r2SCAN predicts that La2Zr2O5S2 in I4/mmm, #139 (600 K) has a κL,a of 4.6 W m-1 K-1, a κL,b of 4.6 W m-1 K-1 and a κL,c of 2.2 W m-1 K-1.
r2SCAN predicts that Mg8B5N10I in Imma, #74 (300 K) has a lattice thermal conductivity (kL) of 8.4 W m-1 K-1, an isotopically pure κph of 8.6 W m-1 K-1, a lattice thermal conductivity of a polycrystal with 100 nm grains of 5.5 W m-1 K-1, a thermal diffusivity α (lattice only) of 4.5 mm²/s, a ρc_v of 1.87 MJ/(m³ K) and a heat-capacity-weighted mean anharmonic linewidth relative to frequency (%) of 0.78.
r2SCAN predicts that erbium ruthenate pyrochlore (600 K) has a lattice thermal conductivity (kL) of 2.2 W m-1 K-1, an isotopically pure κph of 2.2 W m-1 K-1, a lattice thermal conductivity of a polycrystal with 100 nm grains of 1.8 W m-1 K-1, a thermal diffusivity α (lattice only) of 0.67 mm²/s, a ρc_v of 3.31 MJ/(m³ K) and a heat-capacity-weighted mean anharmonic linewidth relative to frequency (%) of 6.7.
r2SCAN+rVV10 predicts that ZnIn2Te3S in P1 (at 300 K) has a lattice thermal conductivity (kL) of 4.2 W m-1 K-1, an isotopically pure κph of 4.3 W m-1 K-1, a lattice thermal conductivity of a polycrystal with 100 nm grains of 2.3 W m-1 K-1, a thermal diffusivity α (lattice only) of 3.3 mm²/s, a ρc_v of 1.28 MJ/(m³ K) and a heat-capacity-weighted mean anharmonic linewidth relative to frequency (%) of 1.5.
r2SCAN+rVV10 gives InGa4Sb5 in R3m (at 300 K) a lattice thermal conductivity (kL) of 15 W m-1 K-1, an isotopically pure κph of 15 W m-1 K-1, a lattice thermal conductivity of a polycrystal with 100 nm grains of 6.2 W m-1 K-1, a thermal diffusivity α (lattice only) of 11 mm²/s, a ρc_v of 1.33 MJ/(m³ K) and a heat-capacity-weighted mean anharmonic linewidth relative to frequency (%) of 0.62. In experiments on Ga0.8In0.2Sb (alloy, F-43m), the thermal conductivity is 0.068 W/(cm K) (polycrystal, 300 K).
r2SCAN gives Sr2Cu(PO4)2 in C2/m (at 600 K) a lattice thermal conductivity (kL) of 1.7 W m-1 K-1, an isotopically pure κph of 1.7 W m-1 K-1, a lattice thermal conductivity of a polycrystal with 100 nm grains of 1.5 W m-1 K-1, a thermal diffusivity α (lattice only) of 0.66 mm²/s, a ρc_v of 2.57 MJ/(m³ K) and a heat-capacity-weighted mean anharmonic linewidth relative to frequency (%) of 5.5.
r2SCAN predicts that α-aluminium arsenate (600 K) has a κL,a of 1.8 W m-1 K-1, a κL,b of 1.8 W m-1 K-1 and a κL,c of 3.4 W m-1 K-1.
r2SCAN predicts that CaTe2O5 in P21/c, #14 (300 K) has a lattice thermal conductivity (kL) of 1.3 W m-1 K-1, an isotopically pure κph of 1.3 W m-1 K-1, a lattice thermal conductivity of a polycrystal with 100 nm grains of 1.1 W m-1 K-1, a thermal diffusivity α (lattice only) of 0.70 mm²/s, a ρc_v of 1.91 MJ/(m³ K) and a heat-capacity-weighted mean anharmonic linewidth relative to frequency (%) of 4.5.
r2SCAN gives matlockite-type calcium chloride fluoride (600 K) a lattice thermal conductivity (kL) of 1.9 W m-1 K-1, an isotopically pure κph of 1.9 W m-1 K-1, a lattice thermal conductivity of a polycrystal with 100 nm grains of 1.8 W m-1 K-1, a thermal diffusivity α (lattice only) of 0.79 mm²/s, a ρc_v of 2.36 MJ/(m³ K) and a heat-capacity-weighted mean anharmonic linewidth relative to frequency (%) of 6.5.
r2SCAN gives ordered Hf0.75Zr0.25O2 in I-42m, #121 (300 K) a lattice thermal conductivity (kL) of 3.2 W m-1 K-1, an isotopically pure κph of 3.2 W m-1 K-1, a lattice thermal conductivity of a polycrystal with 100 nm grains of 3.1 W m-1 K-1, a thermal diffusivity α (lattice only) of 1.1 mm²/s, a ρc_v of 2.82 MJ/(m³ K) and a heat-capacity-weighted mean anharmonic linewidth relative to frequency (%) of 7.3.
r2SCAN gives Zr3Pd4Bi2Sb2 in I-42m, #121 (600 K) a lattice thermal conductivity (kL) of 3.1 W m-1 K-1, an isotopically pure κph of 3.1 W m-1 K-1, a lattice thermal conductivity of a polycrystal with 100 nm grains of 1.9 W m-1 K-1, a thermal diffusivity α (lattice only) of 1.8 mm²/s, a ρc_v of 1.74 MJ/(m³ K) and a heat-capacity-weighted mean anharmonic linewidth relative to frequency (%) of 1.4.
r2SCAN+rVV10 predicts that RaFe2Se4 in I4/m, #87 (300 K) has a κL,a of 0.78 W m-1 K-1, a κL,b of 0.78 W m-1 K-1 and a κL,c of 2.4 W m-1 K-1.
r2SCAN gives Mg30CdZnO32 in P4/mmm, #123 (600 K) a lattice thermal conductivity (kL) of 11 W m-1 K-1, an isotopically pure κph of 11 W m-1 K-1, a lattice thermal conductivity of a polycrystal with 100 nm grains of 6.7 W m-1 K-1, a thermal diffusivity α (lattice only) of 2.7 mm²/s, a ρc_v of 4.06 MJ/(m³ K) and a heat-capacity-weighted mean anharmonic linewidth relative to frequency (%) of 2.4.
r2SCAN+U predicts that Mn2FeWO6 in P1, #1 (300 K) has a κL,a of 3.4 W m-1 K-1, a κL,b of 3.2 W m-1 K-1 and a κL,c of 3.2 W m-1 K-1.
r2SCAN+rVV10 predicts that BiZnO2F in P4mm, #99 (300 K) has a lattice thermal conductivity (kL) of 4.5 W m-1 K-1, an isotopically pure κph of 4.5 W m-1 K-1, a lattice thermal conductivity of a polycrystal with 100 nm grains of 3.2 W m-1 K-1, a thermal diffusivity α (lattice only) of 1.8 mm²/s, a ρc_v of 2.46 MJ/(m³ K) and a heat-capacity-weighted mean anharmonic linewidth relative to frequency (%) of 4.7.
r2SCAN gives CuPdTeO6 in C2/c, #15 (600 K) a κL,a of 5.7 W m-1 K-1, a κL,b of 6.2 W m-1 K-1 and a κL,c of 2.9 W m-1 K-1.